Computed values

Calculations on Ba2CuPuO6 (No. 87) with r2SCAN+U yield an electrons per atom (filled shells, Ba 5p) of 5.9, a band centre from the valence band top (filled shells, Ba 5p) of -11.46 eV, an electrons per atom (filled shells, Cu 3d) of 9.2, a band centre from the valence band top (filled shells, Cu 3d) of -2.24 eV, an electrons per atom (filled shells, Pu 6d) of 1.8 and a band centre from the valence band top (filled shells, Pu 6d) of -3.85 eV.
With r2SCAN, we obtain for BaAg2In2 (No. 139) an electrons per atom (filled shells, In 5p) of 2.4 and a band centre from the Fermi level (filled shells, In 5p) of -2.40 eV.